Simulation summary

hexagonal Ge4LiMn6Si2 [P6/mmm] | DFT-PBE | conventional cell volume: 178.8 Å³ | number of formula units Z: 1